Compound	Symmetry	Case	Theory	Remark	Result
tetragonal GaLa₂Sb₄	No. 115	-	r2SCAN+rVV10	-	lightness in the CIE L*a*b* color space 74; color coordinate a* -3; b* value -2; C*ab 3
tetragonal ZnNi₃Pa₂Ge₄	No. 115	Pa 4f level, reference: protactinium, in space group 139	r2SCAN meta-GGA	-	binding energy shift ΔEB 0.49 eV; core-level binding energy shift due to initial-state effects 1.04 eV; final-state contribution to the CLS -0.55 eV
orthorhombic HfCa₂S₄	No. 55	-	PET-OMAD-S (machine-learned potential)	-	atomic volume 22 Å³ per atom
CuHgPu2O8	Pm	-	r2SCAN meta-GGA	-	Cu spin moment magnitude (with SOC) 0.61 Bohr magnetons; Pu spin moment magnitude (with SOC) 1.69 Bohr magnetons
orthorhombic Al₆Cu₆Y	No. 71	-	r2SCAN meta-GGA	-	interband ε2 at 3 eV 18; interband ε2 at 5 eV 7.4
cubic PdNiNa₂H₆	No. 225	-	r2SCAN meta-GGA	-	formation energy from the elements -0.3 eV per atom
rhombohedral PtNiO₂	No. 166	-	r2SCAN+U	-	reflectivity (450 nm) 27 %; reflectivity (550 nm) 43 %; reflectivity (633 nm) 50 %; reflectivity (650 nm) 51 %
tetragonal GaInCu₂Pd₂Hf₂	No. 115	-	r2SCAN meta-GGA	-	avg. Bader charge (Hf) 1.64 e; avg. Bader charge (Pd) -1.20 e; avg. Bader charge (Cu) -0.51 e; avg. Bader charge (In) 0.08 e; avg. Bader charge (Ga) 0.06 e
tetragonal InZr₄Ge₇	No. 119	-	r2SCAN meta-GGA	-	bulk modulus B0 115 GPa
cubic Co₆Zr₂C	No. 225	-	r2SCAN meta-GGA	-	Zr magnetic moment -0.17 Bohr magnetons; Co magnetic moment 0.50 Bohr magnetons; C magnetic moment -0.03 Bohr magnetons
hexagonal In₂MgAs₂ (10-10)	No. 194	10.5 Å film	r2SCAN meta-GGA	-	work function 4.9 eV
monoclinic Sn₄PdRh₂	No. 12	-	r2SCAN meta-GGA	-	interband ε2 at 0.5 eV 43; interband ε2 at 0.75 eV 37; interband ε2 at 1 eV 30; interband ε2 at 1.25 eV 34; interband ε2 at 1.5 eV 29; interband ε2 at 2 eV 19
monoclinic AlNaP₂Se₆	No. 5	two-dimensional structure, 2 layers	HSE12	doubtful: differences from other cells or methods may come from unequal k-meshes, smearings or other settings	theoretical VBM–CBM gap 3.4 eV
hexagonal InAu₆Pd	No. 187	-	r2SCAN meta-GGA	-	free-carrier plasma frequency 6.70 eV; Fermi-surface rms average of vF 9.89 ×10⁵ m/s; ρλ 11.2 ×10⁻¹⁶ Ω m²; smallest principal plasma frequency 6.46 eV; largest principal plasma frequency 7.15 eV; resistivity–mean free path product along the best axis 10.3 ×10⁻¹⁶ Ω m²
a-Hf₀.₅Al₀.₂₅La₀.₂₅O₁.₄₈N₀.₁₈	-	-	r2SCAN+rVV10	a learned potential made the glass	mass density (ρ) 7.40 g/cm^3
Pb2ScUS6	P21/c	-	r2SCAN meta-GGA	-	energy above the convex hull 18 meV atom⁻¹; atomization energy per atom 4.64 eV per atom; calculated density 6.08 g/cm^3; heat of formation with spin-orbit effects included -1.311 eV per atom